r²SCAN run on monoclinic Ca₂ScNbO₆ [C2/m] finished: hole effective mass along c = 1.5 mₑ, effective mass of holes in the b direction = 1.7 mₑ, effective mass of holes normal to the (100) plane = 17 mₑ